{"formula": "HfMn2B4", "sg": "Immm", "xc": "r2SCAN meta-GGA", "energy of formation [eV/atom]": -0.6}